Simulation summary

r2SCAN predicts that ScHf₃C₂S₂ (P3m1, #156) has a ΔE_hull of 42 meV atom⁻¹, a cohesive energy Ec of 7.04 eV per atom, a DOS at EF of 0.34 per eV per atom, a band-structure Sommerfeld coefficient γ_band of 6.40 mJ/(mol K²), a ρ_calc of 9.27 g cm⁻³ and a ΔEf with SOC of -1.508 eV per atom.
r2SCAN gives Pd₃In₂As (Cmcm, #63) a ΔE_hull of 34 meV atom⁻¹, a cohesive energy Ec of 3.82 eV per atom, a DOS at EF of 0.48 per eV per atom, a band-structure Sommerfeld coefficient γ_band of 6.78 mJ/(mol K²) and a ρ_calc of 9.17 g cm⁻³.
r2SCAN predicts that Cr₃CoIr₁₂ (P4/mmm, #123) has a ΔE_hull of 18 meV atom⁻¹, a cohesive energy Ec of 6.47 eV per atom, a DOS at EF of 0.87 per eV per atom, a band-structure Sommerfeld coefficient γ_band of 32.6 mJ/(mol K²), a ρ_calc of 19.06 g cm⁻³ and a ΔEf with SOC of -0.178 eV per atom.
r2SCAN predicts that Sc3NiPt2 (P4/mmm) has a ΔE_hull of 16 meV atom⁻¹, a cohesive energy Ec of 5.71 eV per atom, a DOS at EF of 0.58 per eV per atom, a band-structure Sommerfeld coefficient γ_band of 8.16 mJ/(mol K²), a ρ_calc of 9.49 g cm⁻³ and a ΔEf with SOC of -1.010 eV per atom.
r2SCAN predicts that Ti₅FeSb₃ (P6₃/mcm, #193) has a ΔE_hull of 0.0 meV atom⁻¹, a cohesive energy Ec of 4.48 eV per atom, a DOS at EF of 0.70 per eV per atom, a band-structure Sommerfeld coefficient γ_band of 14.85 mJ/(mol K²), a ρ_calc of 6.94 g cm⁻³ and a ΔEf with SOC of -0.506 eV per atom.
r2SCAN predicts that ZrNi₃Zn₂ (P3̄m1, #164) has a ΔE_hull of 61 meV atom⁻¹, a cohesive energy Ec of 4.08 eV per atom, a DOS at EF of 0.53 per eV per atom, a band-structure Sommerfeld coefficient γ_band of 7.56 mJ/(mol K²) and a ρ_calc of 8.39 g cm⁻³.
r2SCAN gives Ca₂IrZn₇ (P4̄m2, #115) a ΔE_hull of 65 meV atom⁻¹, a cohesive energy Ec of 2.44 eV per atom, a DOS at EF of 0.36 per eV per atom, a band-structure Sommerfeld coefficient γ_band of 8.5 mJ/(mol K²), a ρ_calc of 6.74 g cm⁻³ and a ΔEf with SOC of -0.272 eV per atom.
r2SCAN gives Pd₅Sb₂Se₂ (C2/m, #12) a ΔE_hull of 120 meV atom⁻¹, a cohesive energy Ec of 3.72 eV per atom, a DOS at EF of 0.42 per eV per atom, a band-structure Sommerfeld coefficient γ_band of 9.00 mJ/(mol K²), a ρ_calc of 8.60 g cm⁻³ and a ΔEf with SOC of -0.307 eV per atom.
r2SCAN gives Y₃Au₄Sn₄ (Immm, #71) a ΔE_hull of 107 meV atom⁻¹, a cohesive energy Ec of 4.26 eV per atom, a DOS at EF of 0.19 per eV per atom, a band-structure Sommerfeld coefficient γ_band of 5.0 mJ/(mol K²), a ρ_calc of 10.01 g cm⁻³ and a ΔEf with SOC of -0.714 eV per atom.
r²SCAN+rVV10 predicts that Ba2CaYTe4 (P2/m) has a ΔE_hull of 27 meV atom⁻¹, a cohesive energy Ec of 4.53 eV per atom, a DOS at EF of 0.28 per eV per atom, a band-structure Sommerfeld coefficient γ_band of 5.36 mJ/(mol K²), a ρ_calc of 5.30 g cm⁻³ and a ΔEf with SOC of -1.899 eV per atom.
r²SCAN+rVV10 predicts that K₇OI₄ (C2/m, #12) has a ΔE_hull of 56 meV atom⁻¹, a cohesive energy Ec of 2.66 eV per atom, a DOS at EF of 0.14 per eV per atom, a band-structure Sommerfeld coefficient γ_band of 4.0 mJ/(mol K²), a ρ_calc of 2.64 g cm⁻³ and a ΔEf with SOC of -1.389 eV per atom.
r2SCAN gives TlPdPu₂S₄ (Cmcm, #63) a ΔE_hull of 56 meV atom⁻¹, a cohesive energy Ec of 4.54 eV per atom, a DOS at EF of 0.66 per eV per atom, a band-structure Sommerfeld coefficient γ_band of 12.48 mJ/(mol K²), a ρ_calc of 7.98 g cm⁻³ and a ΔEf with SOC of -1.444 eV per atom.
r2SCAN predicts that Ca₄AuIn (P2₁/m, #11) has a ΔE_hull of 68 meV atom⁻¹, a cohesive energy Ec of 2.87 eV per atom, a DOS at EF of 0.67 per eV per atom, a band-structure Sommerfeld coefficient γ_band of 9.48 mJ/(mol K²), a ρ_calc of 4.23 g cm⁻³ and a ΔEf with SOC of -0.516 eV per atom.
r2SCAN predicts that BaCuAlSi₂ (I4̄m2, #119) has a ΔE_hull of 55 meV atom⁻¹, a cohesive energy Ec of 4.09 eV per atom, a DOS at EF of 0.19 per eV per atom, a band-structure Sommerfeld coefficient γ_band of 2.20 mJ/(mol K²) and a ρ_calc of 4.75 g cm⁻³.
r2SCAN gives LaMo₂Ge₂C (P4/mmm, #123) a ΔE_hull of 11 meV atom⁻¹, a cohesive energy Ec of 5.55 eV per atom, a DOS at EF of 0.47 per eV per atom, a band-structure Sommerfeld coefficient γ_band of 6.72 mJ/(mol K²) and a ρ_calc of 7.95 g cm⁻³.
r²SCAN+rVV10 predicts that La₆GeSb₂Te₃ (C2/m, #12) has a ΔE_hull of 6 meV atom⁻¹, a cohesive energy Ec of 5.20 eV per atom, a DOS at EF of 0.38 per eV per atom, a band-structure Sommerfeld coefficient γ_band of 10.8 mJ/(mol K²), a ρ_calc of 6.29 g cm⁻³ and a ΔEf with SOC of -1.658 eV per atom.
r2SCAN gives PrPt₃B (P4mm, #99) (remark: 4f levels left out) a ΔE_hull of 0.0 meV atom⁻¹, a DOS at EF of 0.12 per eV per atom, a band-structure Sommerfeld coefficient γ_band of 1.40 mJ/(mol K²), a ρ_calc of 14.75 g cm⁻³ and a ΔEf with SOC of -0.901 eV per atom.
r2SCAN gives SrPtZn (Pnma, #62) a ΔE_hull of 6 meV atom⁻¹, a cohesive energy Ec of 3.75 eV per atom, a DOS at EF of 0.30 per eV per atom, a band-structure Sommerfeld coefficient γ_band of 2.10 mJ/(mol K²), a ρ_calc of 8.86 g cm⁻³ and a ΔEf with SOC of -0.737 eV per atom.
r2SCAN gives La₂PdGa₁₂ (P4/nbm, #125) a ΔE_hull of 7 meV atom⁻¹, a cohesive energy Ec of 3.57 eV per atom, a DOS at EF of 0.27 per eV per atom, a band-structure Sommerfeld coefficient γ_band of 9.6 mJ/(mol K²) and a ρ_calc of 6.91 g cm⁻³.
r2SCAN gives Ba₂Pt₆AlSi (R3̄m, #166) a ΔE_hull of 61 meV atom⁻¹, a cohesive energy Ec of 5.54 eV per atom, a DOS at EF of 0.58 per eV per atom, a band-structure Sommerfeld coefficient γ_band of 13.8 mJ/(mol K²), a ρ_calc of 11.66 g cm⁻³ and a ΔEf with SOC of -0.864 eV per atom.
r2SCAN predicts that Sr₂AgIn₂ (Amm2, #38) has a ΔE_hull of 49 meV atom⁻¹, a cohesive energy Ec of 2.70 eV per atom, a DOS at EF of 0.45 per eV per atom, a band-structure Sommerfeld coefficient γ_band of 5.25 mJ/(mol K²) and a ρ_calc of 5.64 g cm⁻³.
r2SCAN predicts that Mg₂PdAg (P4/mmm, #123) has a ΔE_hull of 0.0 meV atom⁻¹, a cohesive energy Ec of 3.06 eV per atom, a DOS at EF of 0.32 per eV per atom, a band-structure Sommerfeld coefficient γ_band of 3.04 mJ/(mol K²) and a ρ_calc of 6.46 g cm⁻³.
r2SCAN predicts that La₂Y₃Ga₄ (P2₁/c, #14) has a ΔE_hull of 0.0 meV atom⁻¹, a cohesive energy Ec of 4.19 eV per atom, a DOS at EF of 0.68 per eV per atom, a band-structure Sommerfeld coefficient γ_band of 14.49 mJ/(mol K²) and a ρ_calc of 5.67 g cm⁻³.
r2SCAN predicts that La₂AuIn₈ (P4/mmm, #123) has a ΔE_hull of 20 meV atom⁻¹, a cohesive energy Ec of 3.27 eV per atom, a DOS at EF of 0.43 per eV per atom, a band-structure Sommerfeld coefficient γ_band of 11.2 mJ/(mol K²), a ρ_calc of 8.04 g cm⁻³ and a ΔEf with SOC of -0.508 eV per atom.